Computed values

| formula | space group | method | result |
|---|---|---|---|
| AsFInNaO4 | C2/c, #15 | r2SCAN shifted to the HSE06 gap | static refractive index n(0) 1.67; electronic dielectric constant 2.78; refractive index at a wavelength of 589 nm 1.69; long-wavelength Δn 0.026; double refraction for 589 nm light 0.028; Abbe value 48 |
| KBaRhF6 | F-43m | r2SCAN shifted to the HSE06 gap | static refractive index n(0) 1.60; electronic dielectric constant 2.55; refractive index at a wavelength of 589 nm 1.61; Abbe value 64; direct absorption edge (α = 1 μm⁻¹) 4.93 eV; calculated excess of the optical onset over the energy gap 0.29 eV |
| KSe3YZn | Cmcm, #63 | r2SCAN+rVV10 shifted to the HSE06 gap | static refractive index n(0) 2.32; electronic dielectric constant 5.38; refractive index at a wavelength of 589 nm 2.45; long-wavelength Δn 0.112; double refraction for 589 nm light 0.142; Abbe value 13 |
| BMgO4Ti | P21/c, #14 | r2SCAN+U shifted to the HSE06 gap | static refractive index n(0) 1.84; electronic dielectric constant 3.37; refractive index at a wavelength of 589 nm 1.87; long-wavelength Δn 0.043; double refraction for 589 nm light 0.055; Abbe value 23 |